- TiNb$_5$C$_3$ in R3, #146: r2SCAN unit cell volume (hexagonal axes, Z = 3) 375.9 Å³, volume per atom 13.92 Å³